Within r2SCAN meta-GGA, FeEr₂Si₂ (C2/m) is found to have an Im ε_inter at ħω = 0.5 eV of 40, an Im ε_inter at ħω = 0.75 eV of 31, an Im ε_inter at ħω = 1 eV of 28, an Im ε_inter at ħω = 1.25 eV of 27, an Im ε_inter at ħω = 1.5 eV of 21 and an Im ε_inter at ħω = 2 eV of 18.
Within r2SCAN meta-GGA, Pd₂CaSi₂ (I4/mmm) is found to have an Im ε_inter at ħω = 3 eV of 6.4 and an Im ε_inter at ħω = 5 eV of 6.4.
Rh2GaSi (P4/mmm) was studied in r2SCAN meta-GGA, where its Im ε_inter at ħω = 0.5 eV equals 30, its Im ε_inter at ħω = 0.75 eV equals 59, its Im ε_inter at ħω = 1 eV equals 30, its Im ε_inter at ħω = 1.25 eV equals 21, its Im ε_inter at ħω = 1.5 eV equals 22 and its Im ε_inter at ħω = 2 eV equals 16.
Ca2Ag5Zn (Cmcm) was studied in r2SCAN meta-GGA, where its Im ε_inter at ħω = 3 eV equals 2.6 and its Im ε_inter at ħω = 5 eV equals 3.8.
Al₂CoSc₆ (P6̄2m) was studied in r2SCAN meta-GGA, where its Im ε_inter at ħω = 3 eV equals 12 and its Im ε_inter at ħω = 5 eV equals 6.1.
Within r2SCAN meta-GGA, SnMgY (I4/mmm) is found to have an Im ε_inter at ħω = 3 eV of 14 and an Im ε_inter at ħω = 5 eV of 7.4.
PTeO5 (Pnma) was studied in r2SCAN meta-GGA, where its Im ε_inter at ħω = 3 eV equals 0.60 and its Im ε_inter at ħω = 5 eV equals 1.9.
Within r2SCAN meta-GGA, Ga₃MgLa₄ (P4/mmm) is found to have an Im ε_inter at ħω = 0.5 eV of 43, an Im ε_inter at ħω = 0.75 eV of 37, an Im ε_inter at ħω = 1 eV of 50, an Im ε_inter at ħω = 1.25 eV of 43, an Im ε_inter at ħω = 1.5 eV of 32 and an Im ε_inter at ħω = 2 eV of 23.